First-principles data

Crystal, Space group, Functional, Remark, Result
AgNiBa5, #15, r2SCAN, -, cell volume 1411 Å³; number of formula units Z 4
HfZrSnTe6, P3m1, r²SCAN+rVV10, -, cell volume 284.9 Å³; number of atoms in the cell 9
AlInLi2Se4, #82, HISS, -, cell volume (16 atoms) 390.4 Å³
ZrCoZn, P21/m, PET-OMat-S (machine-learned potential), -, cell volume 92.66 Å³; number of atoms in the cell 6
Al8Fe4Zr, #139, r2SCAN, -, conventional cell volume 366.6 Å³; number of formula units Z 2
RePbBaNaO6, #216, LAK, -, unit cell volume 573.1 Å³; number of atoms in the cell 40
HgAl2Se4, Fd-3m, HSE06, -, cell volume (56 atoms) 1284 Å³
HgMgSe2, #8, MACE-MPA-0 (machine-learned potential), -, cell volume V 464.8 Å³; number of atoms in the cell 16; volume per atom 29.05 Å³
Sn3InNb12, #47, r2SCAN, -, unit cell volume (Z = 1) 298.7 Å³
ZnMg2O3, #11, PBEsol, -, cell volume (Z = 2) 113.6 Å³
GaBAs2, P-4m2, PBEsol, -, volume of the unit cell 142.5 Å³; number of formula units Z 2
Ga5MnLa3O14, #150, r²SCAN+U, -, unit-cell volume (Z = 1) 297.2 Å³
TlLu2F7, #65, PET-MAD-S 1.6 (machine-learned potential), -, cell volume (20 atoms) 325.0 Å³; volume per atom 16.25 Å³
CaBaSi4, #10, PET-OMAD-S (machine-learned potential), -, conventional cell volume 136.7 Å³; number of formula units Z 1
CrNiC, C2/m, r2SCAN, -, unit-cell volume (24 atoms) 226.3 Å³; volume per atom 9.430 Å³
Mn7InN2, P4/mmm, r2SCAN, -, volume of the conventional unit cell (10 atoms) 131.2 Å³
Fe3LiC, #221, r2SCAN, doubtful, volume of the unit cell 57.66 Å³; number of formula units Z 1
NiRu2, #164, PBEsol, -, unit-cell volume (3 atoms) 37.68 Å³
Ni4LaSi, #65, r2SCAN, -, volume of the unit cell 170.2 Å³; number of atoms in the cell 12
Sn2Au4Y3Si2, #71, r2SCAN, -, cell volume V 464.9 Å³; number of atoms in the cell 22
AlFeCrW, #216, PET-OMat-S (machine-learned potential), -, volume of the conventional unit cell 208.3 Å³; number of formula units Z 4
barium disilicide, #191, PET-OMAD-S (machine-learned potential), -, volume of the conventional unit cell 73.23 Å³; number of atoms in the cell 3
SnRbCsI6, #216, PBEsol+D3(BJ), -, unit cell volume (Z = 4) 1376 Å³
AuKCl2, #12, optB88-vdW, -, cell volume V (8 atoms) 292.2 Å³